Compound  Space group  Method  Lattice thermal conductivity at 300 K by Slack's formula [W/(m K)]
Ga6 La4 O15  Ima2, no. 46  Slack's formula on r2SCAN's elastic constants  1.52